Computed values

Mg3CdSe4 [#215], gap: HSE06, wavelength: 589, thickness: 500 | r²SCAN+rVV10 with independent particles and HSE06's gap, at 589 nm | sub-direct-gap refractive index n(589 nm) 2.28 | optical birefringence at λ = 589 nm (provided ħω is below the direct bandgap) 0.000